With SCAN, we obtain for Sr3As2 (space group R-3c) a unit-cell volume (hexagonal axes) of 1103 Å³ and a number of formula units Z of 6. With LDA+SOC, we obtain for AuAt (space group F-43m) a unit cell volume (Z = 4) of 275.5 Å³ and a volume per atom of 34.43 Å³.